First-principles data

- IrPtBa<sub>2</sub>N<sub>2</sub> [Pmmm]: r2SCAN unscreened free-electron (Drude) plasma energy 4.69 eV, minimum principal-axis bare plasma energy ħω_p,min 1.68 eV, lowest plasmon excitation energy 22.64 eV, solar absorptivity of the opaque material 50 %, width of the hyperbolic region 0.87 eV
- SnAuCa [Imm2]: r2SCAN unscreened free-electron (Drude) plasma energy 3.50 eV, minimum principal-axis bare plasma energy ħω_p,min 3.24 eV, lowest plasmon excitation energy 11.57 eV, solar absorptivity of the opaque material 49 %, VLT (10 nm film) 21 %, width of the hyperbolic region 0.00 eV
- CuRh<sub>5</sub>Mg<sub>6</sub> [Immm]: r2SCAN unscreened free-electron (Drude) plasma energy 5.13 eV, minimum principal-axis bare plasma energy ħω_p,min 4.82 eV, lowest plasmon excitation energy 15.10 eV, quasi-static Q<sub>LSPR</sub> (−ε<sub>1</sub>/ε<sub>2</sub>) at 633 nm 0.49, solar absorptivity of the opaque material 34 %, VLT (10 nm film) 28 %
- Pt<sub>2</sub>SbS<sub>4</sub> [I4<sub>1</sub>/a]: r2SCAN unscreened free-electron (Drude) plasma energy 1.73 eV, minimum principal-axis bare plasma energy ħω_p,min 0.90 eV, lowest plasmon excitation energy 20.97 eV, solar absorptivity of the opaque material 61 %, VLT (10 nm film) 34 %, width of the hyperbolic region 0.00 eV
- Y<sub>4</sub>Sb<sub>2</sub>PTe [P2/m]: r2SCAN+rVV10 unscreened free-electron (Drude) plasma energy 3.58 eV, minimum principal-axis bare plasma energy ħω_p,min 3.49 eV, lowest plasmon excitation energy 0.94 eV, width of the transparency window above the plasmon 0.01 eV, solar absorptivity of the opaque material 63 %, VLT (10 nm film) 43 %
- ZnAu<sub>5</sub>Sb [P4/mmm]: r2SCAN unscreened free-electron (Drude) plasma energy 7.00 eV, minimum principal-axis bare plasma energy ħω_p,min 6.80 eV, quasi-static Q<sub>LSPR</sub> (−ε<sub>1</sub>/ε<sub>2</sub>) at 633 nm 1.3, solar absorptivity of the opaque material 21 %, VLT (10 nm film) 29 %, width of the hyperbolic region 0.00 eV
- PtRh<sub>3</sub>Nb<sub>2</sub> [Cmmm]: r2SCAN unscreened free-electron (Drude) plasma energy 4.09 eV, minimum principal-axis bare plasma energy ħω_p,min 3.73 eV, lowest plasmon excitation energy 9.64 eV, solar absorptivity of the opaque material 37 %, VLT (10 nm film) 11 %, width of the hyperbolic region 0.00 eV
- Pt2InTe3 [P-3m1]: r2SCAN+rVV10 unscreened free-electron (Drude) plasma energy 3.04 eV, minimum principal-axis bare plasma energy ħω_p,min 2.49 eV, lowest plasmon excitation energy 17.31 eV, quasi-static Q<sub>LSPR</sub> (−ε<sub>1</sub>/ε<sub>2</sub>) at 633 nm 0.03, solar absorptivity of the opaque material 42 %, VLT (10 nm film) 20 %